We ran r²SCAN on potarite (PdHg) (P4/mmm) and found that its absolute Raman scattering efficiency of the strongest line is 0 ×10⁻⁹ per cm per sr and its summed Raman efficiency ΣS_i (all peaks) is 0 ×10⁻⁹ per cm per sr.